Computed values

CuNi5Co2 in #71 by r²SCAN → distance to the convex hull 109 meV per atom, energy of cohesion 4.48 eV/atom, DOS at the Fermi level 0.87 per eV per atom, band-structure Sommerfeld coefficient γ_band 16.40 mJ/(mol K²), mass density 9.10 g/cm^3
Zr5C4N in #71 by r²SCAN → distance to the convex hull 0.0 meV per atom, energy of cohesion 7.60 eV/atom, DOS at the Fermi level 0.16 per eV per atom, band-structure Sommerfeld coefficient γ_band 3.8 mJ/(mol K²), mass density 6.68 g/cm^3
IrRhFe14 in #123 by r²SCAN → distance to the convex hull 5 meV per atom, energy of cohesion 4.95 eV/atom, DOS at the Fermi level 0.63 per eV per atom, band-structure Sommerfeld coefficient γ_band 24.0 mJ/(mol K²), mass density 9.18 g/cm^3, E_form (SOC) -0.084 eV/atom
ErTlSe2 in #166 by r2SCAN+rVV10 → Cv (T = 50 K) 52.8 J/(mol K), Cv (T = 100 K) 81.6 J/(mol K), Cv (T = 200 K) 94.4 J/(mol K), Cv (T = 298 K) 97.2 J/(mol K), Cv (T = 600 K) 99.2 J/(mol K), Cv (T = 1000 K) 99.6 J/(mol K)